We ran r2SCAN+rVV10 shifted to the HSE06 gap on orthorhombic Ba3S7Th [Imm2, no. 44] and found that its n_a(589 nm) is 2.37, its refractive index along the b axis at 589 nm is 2.38 and its refractive index n_c at 589 nm is 2.29.

When TiFeSi [P-62m] is calculated with r²SCAN, the density of states N(E) averaged over approximately E_F ± 0.4 eV is 0.583 states/eV per atom, the spin polarisation of the electronic states near the Fermi level is 16.47 % and the largest local magnetic moment (spin contribution) is 1.320 μ_B.

When amorphous Ge36Sb28Se36 is calculated with r2SCAN+rVV10 (remark: a learned potential made the glass), the mass per unit volume is 5.255 g/cm³, the elastic modulus (E) is 34.233 GPa, the ⟨CN⟩ is 3.050, the mean nearest-neighbour bond distance is 2.588 Å and the formation energy relative to the pure elements is -0.039 eV atom⁻¹.

We ran r²SCAN on rhombohedral CoRh2Sc4Zn [R-3m, no. 166] and found that its PDOS(E_F) of scandium 3d orbitals per eV per atom of Sc is 0.35, its PDOS(E_F) of cobalt 3d orbitals per eV per atom of Co is 0.21, its PDOS(E_F) of rhodium 4d orbitals per eV per atom of Rh is 0.24 and its PDOS(E_F) of zinc 3d orbitals per eV per atom of Zn is 0.012.

We ran r2SCAN+rVV10 on monoclinic B2Se7Tl2 [C2/c, no. 15] (evaluated at temperature T = 300 K) and found that its κ_lat is 0.59 W/(m·K), its lattice contribution to thermal conductivity in the isotopically pure limit is 0.60 W/(m·K), its phonon thermal conductivity for a grain size of 100 nm is 0.49 W/(m·K), its thermal diffusivity due to phonons is 0.41 mm²/s, its heat capacity at constant volume (C_v) is 1.43 MJ/(m³ K) and its heat-capacity-weighted anharmonic phonon linewidth as a percentage of frequency is 3.2.

When trigonal CdNa2S2 [P3m1, no. 156] is calculated with r2SCAN+rVV10, the K_0 is 37 GPa.

When Zr6CoAu2 [P-62m] is calculated with r²SCAN, the calculated SOC-corrected band gap is 0.00 eV.

When electrons in AgP15 [P-1] is calculated with r2SCAN with spin–orbit coupling (remark: The undoped crystal's own electrons and holes change the coefficient by 10 μV/K or more up to 10¹⁸ per cm³ at 900 K, and the second set's often at heavier doping and lower temperature too. Those values hang on the gap, and on giving electrons and holes the same relaxation time. r2SCAN usually makes a gap too narrow. HSE06 gives these bands a gap of 1.64 eV), the Seebeck coefficient at 900 K and a carrier concentration of 1e+18 cm⁻³ is -641 uV/K, the Seebeck coefficient at 900 K and a carrier concentration of 1e+19 cm⁻³ is -512 uV/K, the Seebeck coefficient at 900 K and a carrier concentration of 1e+20 cm⁻³ is -319 uV/K and the Seebeck coefficient at 900 K and a carrier concentration of 1e+21 cm⁻³ is -143 uV/K.

When the (100) surface of Ta5Co [C2/m] (4.8 Å film) is calculated with PBEsol+SOC, the calculated E_gap is 0.00 eV.

We ran r²SCAN on a small electron polaron in tetragonal AgAsMgO4 [I-4, no. 82] (remark: no self-trapped carrier was found) and found that its trapping energy is 0.00 eV.

When V3Cr2Al [P4/mmm] is calculated with r²SCAN, the free-carrier plasma energy without interband screening is 2.64 eV, the smallest principal value of unscreened ħω_p is 0.92 eV, the ħω of the lowest plasmon is 17.05 eV, the solar-weighted absorptance of an optically thick sample is 44 %, the visible light transmittance of a 10 nm film is 14 % and the energy width ΔE of the hyperbolic window is 0.00 eV.

We ran r²SCAN on monoclinic Ge2Mg8Pt [C2/m, no. 12] and found that its imaginary dielectric function ε_2 (interband only) at 3 eV is 16 and its imaginary dielectric function ε_2 (interband only) at 5 eV is 4.3.

When Er-211 (Er-211) is calculated with PBE+D3, the ΔE_f is -2.80 eV atom⁻¹.

We ran optB86b-vdW on Si2Te [Cmcm] and found that its ΔE_f is 0.03 eV atom⁻¹.

When orthorhombic CrOS6Y4 [Pmn21, no. 31] is calculated with r²SCAN, the band gap pressure coefficient is -23.2 meV/GPa, the calculated dE_g/d ln V is 1.98 eV, the calculated dE_g^dir/d ln V is 1.26 eV, the d(log moment)/d(log volume) is 0.21 and the bulk modulus B is 85.0 GPa.

We ran r²SCAN on Ti5RhPd4 [P4/mmm] and found that its unit-cell edge length a is 2.850 Å, its lattice parameter c is 18.74 Å, its crystal density is 8.376 g/cm³, its mean distance to the closest neighbouring atom is 2.738 Å and its smallest interatomic separation is 2.673 Å.

We ran r²SCAN on cubic Mo5Nb3 [Im-3m, no. 229] and found that its plasma frequency ω_p is 7.55 eV, its RMS Fermi velocity is 8.41 ×10⁵ m/s and its resistivity–mean free path product (ρλ) is 7.73 ×10⁻¹⁶ Ω m².

We ran HSE06 with spin–orbit coupling on holes in tetragonal Bi2Cu2O2STe [P4mm, no. 99] and found that its Seebeck coefficient at 600 K and a carrier concentration of 1e+18 cm⁻³ is 66 uV/K, its Seebeck coefficient at 600 K and a carrier concentration of 1e+19 cm⁻³ is 286 uV/K, its Seebeck coefficient at 600 K and a carrier concentration of 1e+20 cm⁻³ is 264 uV/K and its Seebeck coefficient at 600 K and a carrier concentration of 1e+21 cm⁻³ is 94 uV/K.

When rhombohedral Mg7Pd [R-3m, no. 166] is calculated with r²SCAN, the palladium 4d occupation number per atom is 9.7 and the centroid of the occupied Pd 4d PDOS (E_F = 0) is -3.10 eV.

When triclinic Cu4P3Se4 [P-1, no. 2] is calculated with r2SCAN shifted to the HSE06 gap, the n (λ = 589 nm, E at 51° to b) is 3.50, the refractive index (589 nm, 31° from c) is 3.55 and the refractive index at 589 nm in a direction 48° from the a axis is 3.96.

We ran r2SCAN+rVV10 on monoclinic CuLiTe3U [P21/m, no. 11] and found that its mean Bader effective charge Q_B of Li is 0.89 e, its mean Bader effective charge Q_B of Cu is 0.11 e, its mean Bader effective charge Q_B of U is 1.71 e and its mean Bader effective charge Q_B of Te is -0.90 e.

When HfNi2Zn [Fm-3m] is calculated with r²SCAN, the stiffness coefficient c11 is 210 GPa, the stiffness coefficient c12 is 150 GPa and the stiffness coefficient c44 is 75.4 GPa.

When orthorhombic KTl [Cmce, no. 64] is calculated with r²SCAN, the stiffness coefficient c44 is 7.1 GPa, the stiffness coefficient c55 is 9.1 GPa and the stiffness coefficient c66 is 0.6 GPa.

When tetragonal B2FeRh4RuSc2 [P4/mbm, no. 127] is calculated with r²SCAN, the mean Bader effective charge Q_B of Sc is 1.63 e, the mean Bader effective charge Q_B of Fe is 0.58 e, the mean Bader effective charge Q_B of Ru is -0.47 e, the mean Bader effective charge Q_B of Rh is -0.75 e and the mean Bader effective charge Q_B of B is -0.19 e.

When monoclinic LaMn4O10Sr3 [Pm, no. 6] is calculated with r2SCAN+U, the mean Bader effective charge Q_B of Sr is 1.60 e, the mean Bader effective charge Q_B of La is 2.13 e, the mean Bader effective charge Q_B of Mn is 1.64 e and the mean Bader effective charge Q_B of O is -1.35 e.

We ran r²SCAN on cubic InNiPdSc [F-43m, no. 216] and found that its real part of the dielectric function at 633 nm is -3.0 and its absorptive part ε_2 of the complex permittivity for 633 nm light is 11.

When a neutral Ca monovacancy in hexagonal As3Ca5 [P63/mcm, no. 193] (under Ca-rich growth conditions, lattice site 4d (1/3, 2/3, 0)) is calculated with r2SCAN+rVV10, the unrelaxed formation energy E_f is 2.84 eV and the ΔM_tot is -1.7 μ_B.

We ran r2SCAN shifted to the HSE06 gap on orthorhombic CaMoN4Sr2 [Pmn21, no. 31] and found that its n_a(589 nm) is 2.42, its refractive index along the b axis at 589 nm is 2.41 and its refractive index n_c at 589 nm is 2.37.

We ran HSE06 on rhombohedral GaMnRhRu [R3m, no. 160] (pressurized to 12 GPa) and found that its density of states N(E) averaged over approximately E_F ± 0.4 eV is 0.304 states/eV per atom and its largest local magnetic moment (spin contribution) is 3.924 μ_B.

We ran r²SCAN on orthorhombic Au3Sr [Pmmm, no. 47] and found that its gold 5d occupation number per atom is 9.8 and its centroid of the occupied Au 5d PDOS (E_F = 0) is -4.27 eV.

We ran r²SCAN on tetragonal AgAlGeS4 [I-4, no. 82] and found that its largest component of the Pockels tensor is 4.13 pm/V, its max. electro-optic FOM (n³r) is 50.1 pm/V and its maximum electro-optic figure of merit n³r/ε (ε along the field) is 6.48 pm/V.

We ran r2SCAN+U+rVV10 and HSE06 on monoclinic CoO2 (cobalt(IV) oxide) [C2/m, no. 12] and found that its frequency ω of the strongest infrared-active mode is 593 1/cm, its I_IR of the strongest band is 1189 km/mol, its sum of infrared (IR) band intensities is 2204 km/mol and its largest ω_LO among the polar modes is 736 1/cm.